First-principles data

1. BiGa2Al(BO3)4 in C2, no. 5, at T = 600 K: r²SCAN phonon thermal conductivity 3.4 W/m·K, lattice contribution to thermal conductivity in the isotopically pure limit 3.5 W/m·K, κL at 100 nm grain size 3.0 W/m·K, lattice thermal diffusivity αL 0.94 mm²/s, heat capacity at constant volume (Cv) 3.64 MJ/(m³ K), anharmonic phonon linewidth as a percentage of phonon frequency (weighted by heat capacity) 3.2
2. rhodium disulfide (RhS2) in Pnma, no. 62: r²SCAN ΔEf -0.57 eV/atom
3. NaLiS in P4/nmm, no. 129: r²SCAN electron DOS effective mass 0.34 mₑ, effective density of states at the conduction band edge at 300 K 5e+18 per cm³, spacing of the two lowest CBs 0.48 eV, mh* 1.2 mₑ, density of states effective mass of holes 4.4 mₑ, valence band effective density of states Nv at 300 K 2.3e+20 per cm³
4. TaN in P-6m2, Al migration by the vacancy mechanism, WC-type, on Ta's site, paired with a vacancy of Ta: r²SCAN (remark: 1 of the search's elastic bands or relaxations gave no result, which could hide a lower path) Em in the (0 0 1) plane 3.51 eV, energy of the highest saddle point for an impurity jump 1.23 eV, upper bound for the barrier height of long-range 3-D migration 4.35 eV
5. K4BeAs2 in R-3m, no. 166: r2SCAN with spin–orbit coupling (remark: The undoped crystal's own electrons and holes change the coefficient by 10 μV/K or more up to 10¹⁸ per cm³ at 900 K, and the second set's often at heavier doping and lower temperature too. Those values hang on the gap, and on giving electrons and holes the same relaxation time. r2SCAN usually makes a gap too narrow. HSE06 gives these bands a gap of 1.55 eV; The holes are so heavy that they may hop rather than move in bands, which the calculation assumes) S_undoped(900 K) -675 uV/K
6. WMnFeAl in F-43m, no. 216, biaxial ε∥ = -1%, (001) plane: SevenNet-0 (machine-learned potential) lowest optical phonon frequency at Γ (imaginary shown as negative) 142.5 cm-1
7. calciotantite (CaTa4O11), electron carriers: r2SCAN with spin–orbit coupling largest ratio of power factor to scattering time at 900 K 18 ×10¹⁰ W/(m K² s)
8. BaCa6V4O17 in R-3m, no. 166, valence-band holes: r2SCAN with spin–orbit coupling (remark: The holes are so heavy that they may hop rather than move in bands, which the calculation assumes) thermoelectric power at 600 K and a carrier density of 1e+18 cm⁻³ 784 uV/K, thermoelectric power at 600 K and a carrier density of 1e+19 cm⁻³ 585 uV/K, thermoelectric power at 600 K and a carrier density of 1e+20 cm⁻³ 386 uV/K, thermoelectric power at 600 K and a carrier density of 1e+21 cm⁻³ 181 uV/K